InMgAg2Te4 (space group No. 82) was studied in r2SCAN+rVV10 (remark: metallic, and in good metals electrons carry most of the heat), where its Pugh's ductility index (B/G) equals 6.10, its longitudinal speed of sound equals 3.11 km s⁻¹, its sound velocity vT (shear mode) equals 1.14 km s⁻¹, its Debye velocity equals 1.30 km s⁻¹, its Debye temperature (ΘD) equals 121 K and its κ_min equals 0.29 W m-1 K-1.